First-principles data

| Compound | Space group | Case | Theory | Remark | Result |
|---|---|---|---|---|---|
| LiMgTl | P63/mmc, No. 194 | - | DFT-r2SCAN | - | number of interstitial electrons per formula unit 0.04 |
| Ag2ZnSiSeS3 | P1, No. 1 | - | DFT-PBEsol | - | compression modulus 67 GPa |
| Hf2Ga3 | P4/m, No. 83 | - | DFT-r2SCAN | - | bulk resistivity times mean free path along the axis where the product is largest 19.0 ×10⁻¹⁶ Ω m² |
| 1L-MgI2/1L-MoSi2N4 | - | - | r²SCAN+rVV10 with HSE06 band edges | this method failed a lab check: barrier for holes | E_v(MoSi2N4) - E_v(MgI2) 0.771 eV |
| Li8PbO6 | R-3, No. 148 | - | DFT-r2SCAN | - | G 56.0 GPa; Young modulus 139 GPa; lateral contraction ratio ν 0.24; mass density 4.33 g/cm^3; bulk modulus 91.0 GPa; A_U 0.81 |
| NbFeIrNi | Pmmm, No. 47 | spins parallel | DFT (LDA) | - | average volume per atom 12.7 Å³ per atom |
| Cs4TlSbCl12 | I41/amd, No. 141 | (110) face, a half layer of Cl termination above 2 Cl, 2 Cs, TlSbCl4, 2 Cs, 2 Cl and 4 Cl, from the bulk band edges | r²SCAN+rVV10 | - | surface electron affinity 5.87 eV |
| Y3Co3Zn | Cmcm, No. 63 | - | DFT-r2SCAN | - | compression modulus 83 GPa |